First-principles data

- β-Ga1.5Al0.5O3–β-Ga1.25Al0.75O3 heterointerface on a (010) β-Ga1.25Al0.75O3 substrate: a dielectric-dependent hybrid+SOC (remark: this method failed a lab check: barrier for holes) hole barrier from the first layer into the second 0.050 eV
- β-Al0.75In0.5Ga0.75O3–β-Ga2O3 heterointerface on a (001) β-Al0.5Ga1.5O3 substrate: a dielectric-dependent hybrid+SOC (remark: this method failed a lab check: barrier for holes) hole barrier from the first layer into the second 0.154 eV
- SrHfO3–AgNbO3 heterointerface on a (001) NdScO3 substrate: a dielectric-dependent hybrid+SOC hole barrier from the first layer into the second -1.264 eV, theoretical first layer's gap 6.321 eV, theoretical second layer's gap 2.225 eV
- ZnTe0.375Se0.625–In0.5625Al0.4375As0.875P0.125 heterointerface on a (110) InP substrate: HSE06+SOC hole barrier from the first layer into the second -0.195 eV, theoretical first layer's gap 1.740 eV, theoretical second layer's gap 1.394 eV